Computed values

- YCrI₆ (C2): r2SCAN+U+rVV10 layer ionisation energy 6.49 eV, layer electron affinity 4.98 eV, layer net moment 3 μB per formula unit, layer thickness between outermost nuclei 3.31 Å, layer spacing in the crystal 6.81 Å, shortest contact between layers 4.13 Å